DFT results

r²SCAN predicts that Pt5Pd4 in Immm, No. 71 has a sizes of spin moments (with spin-orbit coupling, Pd) of 0.12 μB, a sizes of spin moments (with spin-orbit coupling, Pt) of 0.10 μB and a net spin moment (with spin-orbit coupling) of 0.96 μB per formula unit. r²SCAN predicts that CuRhB in Fdd2, No. 43 has a colour CIELAB (L*) of 76, a colour CIELAB (a*) of -1, a colour CIELAB (b*) of 1 and a colour CIELAB (C*) of 2. r2SCAN+SOC predicts that Mn2HfAs2 in I4/mmm, No. 139 has a density of states within about 0.2 eV of the Fermi level of 0.743 states/eV per atom. HSE06+BSE predicts that CaZrO3 in Amm2 (on the lattice of PbZrO3) has a binding energy of the lowest direct exciton of 0.728 eV, an energy of the lowest bright exciton of 4.947 eV, an onset of strong absorption (10 per μm) of 4.878 eV, a reflectance at 589 nm of 12.56 % and a refractive index at 589 nm of 2.098. Measurements on unstrained CaZrO3 (orthorhombic perovskite, Pnma) find a refractive index of 2.06 (at 589 nm, greatest principal value). optB86b-vdW gives Y3MgN in Pm-3m, No. 221 (ε_biax = -3% in the (001) plane) an energy relative to the unstrained cell of 22.27 meV/atom and a mean in-plane stress, positive in tension of -5.513 GPa. r²SCAN gives In2Zn2MgSr in P-3m1, No. 164 a wavelength (dip in reflectance) of 660 nm and a reflectance (dip in reflectance) of 61 %. r²SCAN predicts that URe2 in Cmcm has a magnetic moment of 0.54 μB/atom. r2SCAN + SOC gives AgAuO2 in P21/c (remark: The undoped crystal's own electrons and holes change the coefficient by 10 μV/K or more up to 10¹⁹ per cm³ at 900 K, and the second set's often at heavier doping and lower temperature too. Those values, of which some even have their sign reversed, hang on the gap, and on giving electrons and holes the same relaxation time. r2SCAN usually makes a gap too narrow. HSE06 gives these bands a gap of 1.85 eV) a undoped Seebeck coefficient (best conducting, 600 K) of -608 μV/K, a undoped Seebeck coefficient (best conducting, 900 K) of -432 μV/K, a undoped Seebeck coefficient (second, 600 K) of -116 μV/K, a undoped Seebeck coefficient (second, 900 K) of -65 μV/K, a undoped Seebeck coefficient (third, 600 K) of 379 μV/K and a undoped Seebeck coefficient (third, 900 K) of 175 μV/K. r²SCAN gives the (100) Pd3Ti2 surface in Cmcm, No. 63 (Pd termination above Ti) an outer atoms move out from slab middle (Pd) of 0.05 Å. r2SCAN+rVV10 with HSE06 band edges predicts that 1L-HfS2/1L-MoTe2 (remark: this method failed a lab check: barrier for holes) has a hole barrier from the lower sheet into the upper of 1.684 eV. r²SCAN predicts that the (100) surface of BaZn(CN2)2 in Pbca (ending in Zn over N) has a surface energy of 0.45 J/m2. r2SCAN+rVV10 gives Y6Sb2AsSe3 in C2/m, No. 12 a field gradient Vzz (Sb) of 1.73 ×10²¹ V/m², a field gradient's asymmetry (Sb) of 0.47, a quadrupole coupling size (Sb) of 22.7 MHz, a highest NQR line (Sb) of 6.56 MHz, a field gradient Vzz (As) of 1.78 ×10²¹ V/m² and a field gradient's asymmetry (As) of 0.79. r2SCAN + SOC gives Ba3Sb2O in Pbam (remark: The undoped crystal's own electrons and holes change the coefficient by 10 μV/K or more up to 10¹⁸ per cm³ at 600 K and up to 10¹⁹ at 900 K, and the second set's often at heavier doping and lower temperature too. Those values, of which some even have their sign reversed, hang on the gap, and on giving electrons and holes the same relaxation time. r2SCAN usually makes a gap too narrow. HSE06 gives these bands a gap of 0.90 eV) a undoped Seebeck coefficient (c, 300 K) of 312 μV/K, a undoped Seebeck coefficient (c, 600 K) of 241 μV/K and a undoped Seebeck coefficient (c, 900 K) of 204 μV/K. r²SCAN gives Ir3CoCa2 in R-3m, No. 166 a mean Bader charge (Ca) of 1.35 e, a mean Bader charge (Co) of 0.09 e and a mean Bader charge (Ir) of -0.93 e. HSE06 gives a random alloy of AgAl0.5Ga0.5Se2 in I-42d a calculated band gap with spin-orbit coupling of 1.78 eV and a calculated gap bowing of 0.19 eV. r²SCAN predicts that ZnCu3Ti8 in P4/mmm, No. 123 has an electrons per atom (filled shells, Ti 3d) of 3.0, a band centre from the Fermi level (filled shells, Ti 3d) of -1.49 eV, an electrons per atom (filled shells, Cu 3d) of 9.7, a band centre from the Fermi level (filled shells, Cu 3d) of -3.58 eV, an electrons per atom (filled shells, Zn 3d) of 9.9 and a band centre from the Fermi level (filled shells, Zn 3d) of -7.41 eV. r2SCAN+D3(BJ)+SOC gives C2H6Se6 in P21/c, No. 14 an electron effective mass of 1.43 m_e. HSE06 + SOC gives electrons in Ag2CdSnS4 in Pm a Seebeck coefficient at 600 K (doping 1e+18 per cm³) of -320 μV/K, a Seebeck coefficient at 600 K (doping 1e+19 per cm³) of -180 μV/K and a Seebeck coefficient at 600 K (doping 1e+20 per cm³) of -71 μV/K. r2SCAN+rVV10 gives an isolated Si impurity in antiperovskite SnBa3O in Pm-3m, No. 221 (remark: it replaces Sn) a heat of solution at saturation of 0.20 eV, a change of volume of -8.8 Å³ per solute atom and a strongest binding with a neighbouring vacancy of 0.17 eV. SCAN predicts that RhMoZr2 in P4/mmm, No. 123 has a density of states within about 0.2 eV of the Fermi level of 0.855 states/eV per atom and a mean Fermi velocity of 3.255 10⁵ m/s. r2SCAN+rVV10 with HSE06 band edges predicts that a native As interstitial in As2SO6 in P21212, No. 18 (Δμ at the growth limit of lowest defect ΔHf) (remark: further charges may be stable) has a formation energy with Fermi level at valence band top (charge +3) of -2.35 eV, a formation energy with Fermi level at valence band top (charge +2) of -1.06 eV, a formation energy with Fermi level at valence band top (charge +1) of 0.35 eV, a formation energy with Fermi level at valence band top (charge 0) of 3.18 eV, a formation energy with Fermi level at valence band top (charge -1) of 6.35 eV and a formation energy with Fermi level at valence band top (charge -2) of 9.78 eV. r²SCAN gives Ir2UGe2 in P4/nmm, No. 129 a states at Fermi level with spin-orbit coupling of 0.77 per eV per atom. r²SCAN predicts that Zn6CaBa2 in P6/mmm, No. 191 has an interband ε2 (0.5 eV) of 79, an interband ε2 (0.75 eV) of 37, an interband ε2 (1 eV) of 28, an interband ε2 (1.25 eV) of 21, an interband ε2 (1.5 eV) of 18 and an interband ε2 (2 eV) of 7.5. r²SCAN gives Pd9Mn2Nb in P4/mmm, No. 123 a shear modulus of 67.7 GPa, a Young's modulus of 180 GPa, a Poisson ratio of 0.33, a density of 10.7 g/cm³, a hydrostatic bulk modulus of 174 GPa and a universal anisotropy index of 1.1.